Simulation summary

* zinc-blende gallium phosphide: GGA-PBEsol unit cell volume 160.6 Å³, number of atoms in the cell 8, volume per atom 20.08 Å³
* YCo2Si4 in Pnma, no. 62: r2SCAN meta-GGA cell volume V (Z = 4) 388.1 Å³